First-principles data

Crystal, Space group, Case, Theory, Remark, Result, lab value
BBiHf2, "P63/mmc, #194", -, r2SCAN, -, elastic constant (C11) 194 GPa; elastic constant (C12) 89.3 GPa; elastic constant (C13) 73.9 GPa; elastic constant (C33) 199 GPa; elastic constant (C44) 69.4 GPa, -
Al2Ni9Ta, "P4/mmm, #123", -, r2SCAN, "metallic, and in good metals electrons carry most of the heat", bulk over shear modulus 2.02; longitudinal sound speed 6.19 km/s; transverse sound speed 3.38 km/s; mean sound speed 3.77 km/s; Debye temperature 500 K; minimum lattice thermal conductivity 1.4 W/(m K), -
O5SSr2, "C2, #5", -, HSE06, doubtful: it includes the strain energy of another functional's geometry, formation energy -1.66 eV/atom, -
"β-In0.5Al1.5O3/β-AlGa0.75In0.25O3 heterojunction, coherently strained to (010)-oriented β-AlGa0.75In0.25O3", -, -, a dielectric-dependent hybrid + SOC, -, electron barrier from the first layer into the second -0.169 eV; calculated first layer's gap 6.138 eV; calculated second layer's gap 5.796 eV, -
KNa4Cl5, Immm, -, r2SCAN, -, shear modulus (Hill average) 14.67 GPa; Young's modulus (Hill average) 36.77 GPa; Poisson's ratio (Hill average) 0.253; longitudinal speed of sound in a polycrystal 4.561 km/s; transverse speed of sound in a polycrystal 2.622 km/s, -
film of Sb(0001) on N-terminated TaN(10−12) (tungsten carbide type), -, -, r²SCAN+rVV10, -, work of separation 0.560 J/m²; work of adhesion (at most twice the metal's surface energy) 0.559 J/m²; spacing 2.03 Å, -
zinc-blende InP, "F-43m, #216", Be incorporated on the In sublattice next to a vacant In site, HSE06, Be_In–v_In(0) can rearrange into a lower defect; the host may rearrange around Be_In–v_In(0); Be_In–v_In can rearrange into a lower defect; shallow levels aren't counted, highest stable charge 0 e, -
(001) In surface, "P4132, #213", t_film = 6.0 Å, r2SCAN, -, surface energy 0.34 J/m2, In (I4/mmm): mean surface energy 0.63 J/m² (generally measured just below melting point)
Ag2Pd5Ta, "I4/mmm, #139", -, r2SCAN, -, states at the Fermi level 0.34 per eV per atom, -
"L12 ThRh3(100) on a cubic CsBr(100) substrate, fit 3", -, -, r²SCAN+rVV10, -, shortest distance across 2.61 Å; interface dipole 0.372 eV, -
Ca2CuLaSe4, "Cmcm, #63", -, r²SCAN+rVV10, -, gap slope with pressure -16.0 meV/GPa; calculated gap slope with log volume 0.97 eV; calculated least direct gap slope with log volume 0.35 eV; hydrostatic bulk modulus 60.5 GPa, -
Zr2Pd9Au, P4/mmm, -, r2SCAN, -, wavelength (dip in reflectance) 390 nm; reflectance (dip in reflectance) 53 %, -
Cu2HgSnTe2Se2, Fmm2, -, r²SCAN+rVV10, -, bulk modulus 56 GPa, -
"cubic PbS(110) on a half-Heusler NdPdBi(110) substrate, fit 2", -, -, r²SCAN+rVV10, -, work of separation 1.21 J/m²; shortest distance across 2.62 Å; interface dipole 0.157 eV, -
calcite-type BFeO3, "R-3c, #167", B 1s core electrons, r²SCAN+U, -, binding energy from the valence band top 189.18 eV, -
EuKPSe4, "Pnma, #62", -, r²SCAN+rVV10, -, energy above hull 18 meV/atom; cohesive energy 3.68 eV/atom; density 4.45 g/cm³, -
Cu2Hg2SnSe5, P1, -, r²SCAN+rVV10, -, net magnetic moment 0.00 μB/atom, -
CaF2, Fm-3m, Y on Ca's site next to interstitial H, HSE06, Y_Ca–H_i(+2) is lower with its parts further apart, binding energy (positive if they attract) (Y_Ca(+1) + H_i(+1) → Y_Ca–H_i(+2)) -0.60 eV, -
C9H8OS, "P212121, #19", -, r²SCAN+rVV10, -, "electrons per atom (filled shells, C 2p) 2.9; band centre from the valence band top (filled shells, C 2p) -4.54 eV; electrons per atom (filled shells, H 1s) 0.7; band centre from the valence band top (filled shells, H 1s) -6.00 eV; electrons per atom (filled shells, O 2p) 4.8; band centre from the valence band top (filled shells, O 2p) -2.73 eV", -
BaGeF6, R-3m, F vacancy, r²SCAN with HSE06 band edges, -, unpaired electrons (charge +1) 0.00; unpaired electrons (charge 0) 1; unpaired electrons (charge -1) 0.00, -
Y2LuHf3Ir6, Immm, -, r²SCAN+SOC, -, density of states within about 0.4 eV of the Fermi level 0.593 states/eV per atom, -
As4CrLa2Pd3, "P-4m2, #115", -, r2SCAN, -, field gradient Vzz (La) 0.44 ×10²¹ V/m²; field gradient's asymmetry (La) 0.01; quadrupole coupling size (La) 2.19 MHz; highest NQR line (La) 0.469 MHz; field gradient Vzz (Cr) 0.64 ×10²¹ V/m²; field gradient's asymmetry (Cr) 0.00, -
AgF6Mo, "P-1, #2", -, r²SCAN+U, -, bulk over shear modulus 2.92; longitudinal sound speed 2.17 km/s; transverse sound speed 1.05 km/s; mean sound speed 1.18 km/s; Debye temperature 141 K; minimum lattice thermal conductivity 0.38 W/(m K), -
face-centered cubic Ac(110) on a tetragonal ZnSiAs2(110) substrate, -, -, r²SCAN+rVV10, -, shortest distance across 3.02 Å; interface dipole -1.68 eV, -